We ran DFT (r2SCAN) on Rh2FeAl (P4/mmm) and found that its resistivity times mean free path along worst axis is 47.8 ×10⁻¹⁶ Ω m².

We ran DFT (r2SCAN) on TaMoIr6 (P-6m2) and found that its resistivity times mean free path along worst axis is 13.0 ×10⁻¹⁶ Ω m².

We ran DFT (r2SCAN) on Mg3Pd3Ga8 (Immm) and found that its resistivity times mean free path along worst axis is 23.0 ×10⁻¹⁶ Ω m².

We ran DFT (r2SCAN) on HfFeZn2 (Cmcm) and found that its resistivity times mean free path along worst axis is 15.7 ×10⁻¹⁶ Ω m² and its spin polarisation of current is 46 %.

We ran DFT (r2SCAN) on Sc3Ir2PdSn3 (P-62m) and found that its resistivity times mean free path along worst axis is 83.9 ×10⁻¹⁶ Ω m².

We ran DFT (r2SCAN) on SrPd2Zn3 (P6/mmm) and found that its resistivity times mean free path along worst axis is 14.5 ×10⁻¹⁶ Ω m².

We ran DFT (r2SCAN) on LaPdAuSn (P-6m2) and found that its resistivity times mean free path along worst axis is 37.6 ×10⁻¹⁶ Ω m².

We ran DFT (r2SCAN) on V3Mo6Cr2 (C2/m) and found that its resistivity times mean free path along worst axis is 17.7 ×10⁻¹⁶ Ω m².

We ran DFT (r2SCAN) on Zr6Pd5Au (C2/m) and found that its resistivity times mean free path along worst axis is 22.3 ×10⁻¹⁶ Ω m².

We ran DFT (r2SCAN) on TaPd4Cu (C2/m) and found that its resistivity times mean free path along worst axis is 16.9 ×10⁻¹⁶ Ω m².

When Mg6RhPd2 (P-3m1) is calculated with DFT (r2SCAN), the resistivity times mean free path along worst axis is 13.4 ×10⁻¹⁶ Ω m².

When Co4Ni2Pd3 (C2/m) is calculated with DFT (r2SCAN), the resistivity times mean free path along worst axis is 12.3 ×10⁻¹⁶ Ω m² and the spin polarisation of current is 62 %.